DFT results

formula	space group	theory	result
MgCu2-type Fe<sub>2</sub>Y	-	r2SCAN	unit-cell volume 397.2 Å³; number of formula units Z 8
Ti2AlGe3	Amm2	r2SCAN	unit cell volume 189.8 Å³; number of atoms in the cell 12
Cu3AsP	Cmcm	r2SCAN+rVV10	unit cell volume (Z = 8) 624.0 Å³
CdHgBr4	P-4m2	PBE+D3(BJ)	cell volume V 198.6 Å³; number of formula units Z 1; volume per atom 33.10 Å³
half-Heusler PtYSb	-	LDA	volume of the unit cell 271.6 Å³; number of formula units Z 4
Ti<sub>5</sub>ZrC<sub>6</sub>	P4/mmm, #123	r2SCAN	cell volume (Z = 1) 128.3 Å³
Ga<sub>3</sub>Ba<sub>3</sub>Si<sub>2</sub>SbO<sub>14</sub>	P321, #150	r2SCAN	unit cell volume 326.0 Å³; number of atoms in the cell 23
AmCl<sub>3</sub>	P6<sub>3</sub>/m, #176	MS0	conventional cell volume 201.0 Å³; number of formula units Z 2; volume per atom 25.13 Å³
ordered Mg<sub>0.5</sub>Cd<sub>0.5</sub>I<sub>2</sub>	I-4, #82	r2SCAN+rVV10	conventional cell volume (12 atoms) 483.7 Å³
Ta2AsP	Imm2	PET-OMat-S (machine-learned potential)	unit cell volume 133.9 Å³; number of formula units Z 2
BiSb<sub>3</sub>Te<sub>6</sub>	R3m, #160	LDA	volume of the conventional unit cell (hexagonal axes, 30 atoms) 941.9 Å³; volume per atom 31.40 Å³
MgCaK<sub>2</sub>P<sub>2</sub>	P-4m2, #115	r2SCAN	unit-cell volume (6 atoms) 167.6 Å³
GaNb	I4<sub>1</sub>/amd, #141	r2SCAN+D3(BJ)-ATM	volume of the unit cell (Z = 8) 262.0 Å³; volume per atom 16.37 Å³
AlCuPt<sub>2</sub>	I-4m2, #119	AM05	unit cell volume 110.4 Å³; number of atoms in the cell 8
HgCd<sub>2</sub>S<sub>2</sub>Se	Imm2, #44	PET-MAD-S 1.6 (machine-learned potential)	unit cell volume (Z = 2) 320.9 Å³
AlScMg<sub>2</sub>	I4/mmm, #139	PBEsol	conventional cell volume (16 atoms) 327.8 Å³; volume per atom 20.49 Å³